crystal, space group, system, method, work function [eV]
BaMnN3, -, "(100) film, about 8 Å thick (on the ordered crystal's own axes), with Tc for the outermost Mn", HISS, 3.76
MgZr3N, Pm-3m, "(111) surface, ending in MgZr3 over N", r²SCAN, 4.10
monoclinic Nb5Mo, C2/m, (30-1) surface plane, r²SCAN, 4.56
Ti5N4, I4/m, (001) surface, r²SCAN, 2.92
tetragonal LaZn2AlGe, P4/nmm, "(001) surface plane, terminated by half a layer of Zn, with Ge beneath", r²SCAN, 4.08
orthorhombic CaLaTi2O6, Pmn21, "(010) surface plane, terminated by 2 O, with Ca beneath", r²SCAN, 2.96
monoclinic Ti12O23, C2/m, (110) surface plane, r²SCAN, 4.43
tetragonal BaNiSn3, I4mm, "(101) surface plane, Ba-terminated, with Sn and Sn beneath", r²SCAN, 1.91
Y10RhAl3, P63/mmc, "(10-11) surface, ending in half a plane of Y over Y and 2 Al", r²SCAN, 3.14
CsCl-type PdBe, -, "(110) surface plane, PdBe-terminated, with PdBe beneath", r²SCAN, 5.07
D022-TiGa3, I4/mmm, "(001) surface plane, TiGa-terminated, with 2 Ga beneath", r²SCAN, 4.26
Y3Ag4Sn4, Immm, "(001) surface, ending in YSn2 over Y", r²SCAN, 4.53